When 1T-HfS2 in P-3m1 is calculated with DFT-LDA, the volume of the conventional unit cell is 62.21 Å³, the number of formula units Z is 1 and the volume per atom is 20.74 Å³. When alpha-Al3Y is calculated with MS2, the volume of the conventional unit cell is 155.4 Å³ and the number of formula units Z is 2. We ran r²SCAN on ruthenium aluminum silicide (Ru4AlSi3) in I4/mmm and found that its volume of the conventional unit cell is 199.4 Å³ and its number of atoms in the cell is 16. When SiGe7 in P3m1 is calculated with GFN1-xTB (tight binding), the volume of the conventional unit cell is 192.1 Å³ and the number of formula units Z is 1. We ran DFT-LDA on rock-salt KBr and found that its volume of the conventional unit cell is 256.3 Å³ and its number of atoms in the cell is 8. We ran GFN1-xTB (tight binding) on Sn2Ge3Si3 in Cm and found that its volume of the conventional unit cell is 399.4 Å³ and its number of formula units Z is 2. When bismuth tin fluoride (BiSnF5) in C2/m is calculated with r²SCAN+rVV10, the volume of the conventional unit cell (56 atoms) is 906.1 Å³. We ran r²SCAN on intermetallic Zr3Pd5AuAl3 in Imm2 and found that its volume of the conventional unit cell is 404.0 Å³, its number of formula units Z is 2 and its volume per atom is 16.83 Å³. When indium tantalum oxide (In3TaO7) in P-1 is calculated with r²SCAN, the volume of the conventional unit cell (22 atoms) is 271.5 Å³. We ran MS1 on Ca6Se3Te2S in C2/m and found that its volume of the conventional unit cell is 682.2 Å³ and its number of formula units Z is 2. When HfTiN in Pmn21 is calculated with PET-MAD-S 1.6 (machine-learned potential), the volume of the conventional unit cell is 82.59 Å³, the number of atoms in the cell is 6 and the volume per atom is 13.77 Å³. We ran r²SCAN+D4 on C6H6In2F2O4 in P-1 and found that its volume of the conventional unit cell is 214.8 Å³, its number of formula units Z is 1 and its volume per atom is 10.74 Å³. When TaTiGeSi3 in C2 is calculated with MACE-MPA-0 (machine-learned potential), the volume of the conventional unit cell is 177.4 Å³, the number of atoms in the cell is 12 and the volume per atom is 14.79 Å³. We ran r²SCAN+SOC on cesium mercury bismuth fluoride (CsHgBiF6) in P312 and found that its volume of the conventional unit cell is 208.8 Å³ and its number of atoms in the cell is 9. We ran r²SCAN on platinum tantalum oxide (Pt2TaO6) in P42/mnm and found that its volume of the conventional unit cell (Z = 2) is 206.3 Å³. When K in Im-3m is calculated with r²SCAN, the volume of the conventional unit cell is 152.9 Å³, the number of atoms in the cell is 2 and the volume per atom is 76.46 Å³.